DFT results

formula, space group, theory, conventional cell volume [Å³], number of atoms in the cell, volume per atom [Å³]
cubic MnCoPtAl, F-43m, PBEsol, 206.6, 16, 12.91